Computed values

| crystal | space group | method | remark | result | observed |
|---|---|---|---|---|---|
| Sc2Cr3Si4 | Pnma, orthorhombic | r²SCAN | - | largest atom-resolved magnetic moment 2.20 μB; saturation magnetization 0.00 T; spin polarization ratio at the Fermi energy (absolute value) 0.0 % | - |
| YbScAs | I4/mmm, tetragonal | r²SCAN | - | largest atom-resolved magnetic moment 0.42 μB; saturation magnetization 0.12 T; spin polarization ratio at the Fermi energy (absolute value) 51 %; energy of the lowest non-ferromagnetic order relative to the ferromagnetic state 3 meV per magnetic atom | - |
| U3TaN4 | I4/mmm, tetragonal | r²SCAN | - | largest atom-resolved magnetic moment 1.35 μB; saturation magnetization 0.48 T; spin polarization ratio at the Fermi energy (absolute value) 60 %; energy of the lowest non-ferromagnetic order relative to the ferromagnetic state 5 meV per magnetic atom | - |
| ordered Sr0.5Ca0.5Co2As2 | Cmmm, orthorhombic | r²SCAN | - | largest atom-resolved magnetic moment 0.77 μB; saturation magnetization 0.20 T; spin polarization ratio at the Fermi energy (absolute value) 22 %; energy of the lowest non-ferromagnetic order relative to the ferromagnetic state 2 meV per magnetic atom | - |
| FeRh3O6 | R3, rhombohedral | r²SCAN+U | - | largest atom-resolved magnetic moment 3.89 μB; saturation magnetization 0.00 T; energy of the lowest non-ferromagnetic order relative to the ferromagnetic state -2 meV per magnetic atom | - |
| KBiFe2O5 | R3, rhombohedral | r²SCAN+U | - | largest atom-resolved magnetic moment 4.01 μB; saturation magnetization 0.00 T; energy of the lowest non-ferromagnetic order relative to the ferromagnetic state -155 meV per magnetic atom | - |
| SrMn5O6 | P31m, trigonal | r²SCAN+U | - | largest atom-resolved magnetic moment 4.01 μB; saturation magnetization 0.00 T; energy of the lowest non-ferromagnetic order relative to the ferromagnetic state -105 meV per magnetic atom | - |
| Ca2Be(N3)N2 | R-3m, rhombohedral | GGA-PBE | - | largest atom-resolved magnetic moment 0.26 μB; saturation magnetization 0.09 T; spin polarization ratio at the Fermi energy (absolute value) 100 %; energy of the lowest non-ferromagnetic order relative to the ferromagnetic state 0.0 meV per magnetic atom | - |
| MnZn2P2 | Fdd2, orthorhombic | r²SCAN+rVV10 | - | largest atom-resolved magnetic moment 3.90 μB; saturation magnetization 0.00 T; energy of the lowest non-ferromagnetic order relative to the ferromagnetic state -185 meV per magnetic atom | - |
| Ti7SnH2 | Fm-3m, cubic | r²SCAN | - | largest atom-resolved magnetic moment 0.42 μB; saturation magnetization 0.00 T; spin polarization ratio at the Fermi energy (absolute value) 0.0 %; energy of the lowest non-ferromagnetic order relative to the ferromagnetic state -1 meV per magnetic atom | - |
| CdFeF4 | I4_1/a, tetragonal | r²SCAN+U | - | largest atom-resolved magnetic moment 3.45 μB; saturation magnetization 0.00 T; energy of the lowest non-ferromagnetic order relative to the ferromagnetic state -2 meV per magnetic atom | - |
| LiNiVO4 | Cmcm, orthorhombic | r²SCAN+U | - | largest atom-resolved magnetic moment 1.70 μB; saturation magnetization 0.00 T; energy of the lowest non-ferromagnetic order relative to the ferromagnetic state -2 meV per magnetic atom | - |
| Ba2PrMoO6 | C2/m, monoclinic | r²SCAN+U | 4f moments left out | largest atom-resolved magnetic moment 0.52 μB; saturation magnetization 0.00 T; energy of the lowest non-ferromagnetic order relative to the ferromagnetic state -13 meV per magnetic atom | - |
| Na2FeO3 | Cc, monoclinic | r²SCAN | - | largest atom-resolved magnetic moment 2.85 μB; saturation magnetization 0.00 T; energy of the lowest non-ferromagnetic order relative to the ferromagnetic state -104 meV per magnetic atom | - |
| C14 Nb2Ni3Si | - | GGA-PBE | - | largest atom-resolved magnetic moment 0.22 μB; saturation magnetization 0.15 T; spin polarization ratio at the Fermi energy (absolute value) 1 %; energy of the lowest non-ferromagnetic order relative to the ferromagnetic state 1 meV per magnetic atom | - |
| SnVF8 | Cmmm | r²SCAN+rVV10 | the magnetic order is undecided | largest atom-resolved magnetic moment 0.76 μB; saturation magnetization 0.10 T; energy of the lowest non-ferromagnetic order relative to the ferromagnetic state 0.0 meV per magnetic atom | - |
| Mn5Pd13Ge2 | Amm2, orthorhombic | GGA-PBE | - | largest atom-resolved magnetic moment 4.06 μB; saturation magnetization 0.89 T; spin polarization ratio at the Fermi energy (absolute value) 44 %; energy of the lowest non-ferromagnetic order relative to the ferromagnetic state 9.2 meV per magnetic atom | - |
| Y2Mn2Fe15 | R-3m, rhombohedral | r²SCAN | - | largest atom-resolved magnetic moment 3.57 μB; saturation magnetization 1.96 T; spin polarization ratio at the Fermi energy (absolute value) 63 %; energy of the lowest non-ferromagnetic order relative to the ferromagnetic state 48 meV per magnetic atom | - |
| NaEuPO4 | P1, triclinic | r²SCAN | the magnetic order is undecided | largest atom-resolved magnetic moment 6.83 μB; saturation magnetization 0.91 T; energy of the lowest non-ferromagnetic order relative to the ferromagnetic state 1 meV per magnetic atom | - |
| YTiCoSn | F-43m | r²SCAN | - | largest atom-resolved magnetic moment 1.82 μB; saturation magnetization 0.28 T; spin polarization ratio at the Fermi energy (absolute value) 73 % | - |
| Cs5Cr2Nb3S10 | P-6m2 | r²SCAN+rVV10 | the magnetic order is undecided | largest atom-resolved magnetic moment 2.80 μB; saturation magnetization 0.16 T; spin polarization ratio at the Fermi energy (absolute value) 52 %; energy of the lowest non-ferromagnetic order relative to the ferromagnetic state 0.0 meV per magnetic atom | - |
| manganochromite (MnCr2O4) | - | r²SCAN | - | largest atom-resolved magnetic moment 3.93 μB; saturation magnetization 0.31 T; energy of the lowest non-ferromagnetic order relative to the ferromagnetic state -46 meV per magnetic atom | saturation moment per atom = 0.171 μB (spinel) |
| V5Al | P-3m1, trigonal | r²SCAN | - | largest atom-resolved magnetic moment 1.52 μB; saturation magnetization 0.00 T; spin polarization ratio at the Fermi energy (absolute value) 0.0 % | - |
| LiMgMoF6 | Cm | r²SCAN+U | - | largest atom-resolved magnetic moment 1.69 μB; saturation magnetization 0.00 T; energy of the lowest non-ferromagnetic order relative to the ferromagnetic state -9 meV per magnetic atom | - |
| Sr3Fe2O6 | Imm2 | r²SCAN+U | the magnetic order is undecided | largest atom-resolved magnetic moment 3.71 μB; saturation magnetization 0.62 T; spin polarization ratio at the Fermi energy (absolute value) 100 %; energy of the lowest non-ferromagnetic order relative to the ferromagnetic state 0.5 meV per magnetic atom | - |
| MnUO4 | Imma | GGA-PBE | - | largest atom-resolved magnetic moment 3.77 μB; saturation magnetization 0.75 T; spin polarization ratio at the Fermi energy (absolute value) 100 %; energy of the lowest non-ferromagnetic order relative to the ferromagnetic state 10 meV per magnetic atom | - |
| MoIr3 | Pm-3m, cubic | r²SCAN | - | largest atom-resolved magnetic moment 0.41 μB; saturation magnetization 0.08 T; spin polarization ratio at the Fermi energy (absolute value) 27 %; energy of the lowest non-ferromagnetic order relative to the ferromagnetic state 5 meV per magnetic atom | - |
| Na7Fe3O10 | C2, monoclinic | r²SCAN+U | the magnetic order is undecided | largest atom-resolved magnetic moment 3.27 μB; saturation magnetization 0.00 T; energy of the lowest non-ferromagnetic order relative to the ferromagnetic state -29 meV per magnetic atom | - |
| CuMnSI | P4/nmm, tetragonal | GGA-PBE | - | largest atom-resolved magnetic moment 3.47 μB; saturation magnetization 0.00 T; energy of the lowest non-ferromagnetic order relative to the ferromagnetic state -546 meV per magnetic atom | - |
| Li3Co2(PO4)(P2O7) | P1, triclinic | r²SCAN+U | - | largest atom-resolved magnetic moment 2.59 μB; saturation magnetization 0.00 T; energy of the lowest non-ferromagnetic order relative to the ferromagnetic state -3 meV per magnetic atom | - |
| PdUO4 | I4/mmm, tetragonal | r²SCAN+rVV10 | - | largest atom-resolved magnetic moment 0.69 μB; saturation magnetization 0.00 T; energy of the lowest non-ferromagnetic order relative to the ferromagnetic state -21 meV per magnetic atom | - |
| La2MgFeO6 | P21/c | GGA-PBE | - | largest atom-resolved magnetic moment 1.58 μB; saturation magnetization 0.20 T; spin polarization ratio at the Fermi energy (absolute value) 100 %; energy of the lowest non-ferromagnetic order relative to the ferromagnetic state 7 meV per magnetic atom | - |